DFT results

Compound; Symmetry; Theory; Unit cell volume [Å³]; Number of atoms in the cell
Hf3 Ni2 Ru1; P4/mmm, no. 123; DFT-r2SCAN; 97.14; 6